First-principles data

La6As3P2Te [C2/m] was studied in r2SCAN+rVV10, where its shear modulus μ equals 43.4 GPa, its elastic modulus equals 109 GPa, its lateral contraction ratio ν equals 0.25, its D_calc equals 5.85 g/cm^3, its modulus of hydrostatic compression equals 72.4 GPa and its A^U equals 1.0.
Cs2LiAlH6 [Fm-3m] was studied in SevenNet-l3i5 (machine-learned potential), where its C11 equals 22.28 GPa, its C12 equals 23.60 GPa and its C44 equals 25.30 GPa.
Within mBEEF, BaSrIr2Rh4In8 [P2/m] (remark: doubtful: it includes the strain energy of another functional's geometry) is found to have a formation energy of -0.36 eV atom⁻¹.
Within HSE06, NaTlCrO4 [P21/m] is found to have a computed smallest valence-to-conduction band separation at the same k-point of 3.98 eV, a computed band gap with SOC of 3.75 eV and a computed minimum direct band gap with spin-orbit coupling of 3.95 eV.
Within SevenNet-0 (machine-learned potential), LaAu5 [F-43m] is found to have a softest optical mode frequency at q = 0 (negative if unstable) of 11.00 cm^-1.
Within r2SCAN+rVV10, SbKr3F11 [P-1] is found to have a Sb 5s electron count per atom (filled states) of 0.6, a centre of gravity of the occupied Sb 5s states with respect to the top of the valence band of -6.92 eV, a Sb 5p electron count per atom (filled states) of 0.8, a centre of gravity of the occupied Sb 5p states with respect to the top of the valence band of -3.77 eV, a Kr 4p electron count per atom (filled states) of 4.8 and a centre of gravity of the occupied Kr 4p states with respect to the top of the valence band of -3.52 eV.
Within r2SCAN, Ca3Mg7In4 [C2/m] is found to have a stiffness matrix element C44 of 35.4 GPa, a stiffness matrix element C55 of 11.1 GPa, a stiffness matrix element C66 of 27.3 GPa, a stiffness matrix element C15 of -9.8 GPa, a stiffness matrix element C25 of 2.3 GPa and a stiffness matrix element C35 of 2.2 GPa.
Within HSE06, Ga3Al2AsSb4 [R3m] (-2.4% uniaxial strain along [0001], other dimensions held) is found to have a computed band gap of 0.23 eV.
BaSr2SnO [P4/mmm] was studied in PBEsol, where its modulus of rigidity (Hill average) equals 33.41 GPa, its VRH Young's modulus equals 80.66 GPa, its C11 equals 83.98 GPa, its C12 equals 31.13 GPa, its C13 equals 22.04 GPa and its C33 equals 94.58 GPa.
Within r2SCAN+rVV10, BiSbOS2 [P4/nmm] is found to have a Bi–O nearest-neighbor distance of 2.32 Å and a Sb–S nearest-neighbor distance of 2.40 Å.
a-Se13Si17Te70 was studied in r2SCAN+rVV10 (remark: a learned potential made the glass; this method failed its lab check; its conductivities tend to be low), where its AF thermal conductivity at 100 K equals 0.112 W/m-K, its AF thermal conductivity at 150 K equals 0.116 W/m-K, its AF thermal conductivity at 200 K equals 0.117 W/m-K, its AF thermal conductivity at 250 K equals 0.118 W/m-K, its AF thermal conductivity at 400 K equals 0.119 W/m-K and its AF thermal conductivity at 500 K equals 0.119 W/m-K.
Within r2SCAN, Pd2CuSn [Pmma] is found to have a ⟨q_Bader⟩(Pd) of -0.39 e, a ⟨q_Bader⟩(Cu) of 0.10 e and a ⟨q_Bader⟩(Sn) of 0.69 e.
Within rVV10, NbWSSe3 [P3m1] is found to have a softest optical mode frequency at q = 0 (negative if unstable) of 20.94 cm^-1.
Ca3Zn3Ga8(100) [Immm] was studied in r2SCAN, where its γ_surf equals 0.87 J/m².
LaZnAsN [P63mc] was studied in PET-OMAD-S (machine-learned potential), where its softest optical mode frequency at q = 0 (negative if unstable) equals 43.29 cm^-1.
Cr3RhIr4 [I4/mmm] was studied in r2SCAN, where its EFG tensor eigenvalue Vzz for Rh equals -2.92 ×10²¹ V/m² and its ηQ(Rh) equals 0.00.